Calculated properties

formula; symmetry; method; ratio of absorption cross-section to particle volume for a small sphere suspended in water at wavelengths of 400 to 700 nm [μm²/μm³]; ratio of absorption cross-section to particle volume for a small sphere suspended in water at wavelengths of 700 to 1350 nm [μm²/μm³]
Pd5CuBi2; Pmma; r2SCAN meta-GGA; 16; 4.6
BaIn; Pmma; r2SCAN meta-GGA; 18; 6.8